Nb2B3 (space group Cmcm) | phonons alone in r2SCAN, at 300 K | electron MFP at 300 K (r²SCAN, incl. SOC correction if any): 9.8 nm | phonon-limited electrical resistivity at 300 K: 11.79 μΩ-cm
Cd3Li8 (space group No. 166) | phonons alone in r2SCAN, at 300 K | electron MFP at 300 K (r²SCAN, incl. SOC correction if any): 6.1 nm | ρph(300 K) from r2SCAN with any SOC correction: 20.00 μΩ-cm
C3GaNb4 (space group No. 194) | phonons alone in r2SCAN, at 300 K | electron MFP at 300 K (r²SCAN, incl. SOC correction if any): 5.7 nm | phonon-limited electrical resistivity at 300 K: 35.50 μΩ-cm
CuIn2Se4 (space group No. 82) | phonons alone in r2SCAN, at 300 K | electron MFP at 300 K (r²SCAN, incl. SOC correction if any): 4.3 nm | ρph(300 K) from r2SCAN with any SOC correction: 67.30 μΩ-cm
Mg13Sc3 (space group No. 38) | phonons alone in r2SCAN, at 300 K | electron MFP at 300 K (r²SCAN, incl. SOC correction if any): 7.3 nm | ρph(300 K) from r2SCAN with any SOC correction: 32.69 μΩ-cm